Calculated properties

r2SCAN+rVV10 predicts that In₂ZnSe₃S [No. 1] has a B_0 of 39 GPa.
r2SCAN meta-GGA predicts that TeO₂F₂ [No. 109] has a B_0 of 81 GPa.
DFT (PBEsol) gives Zn₂NiCo [No. 225] a B_0 of 181 GPa.
DFT (PBEsol) gives MgCuGa [P-62m] a B_0 of 81 GPa.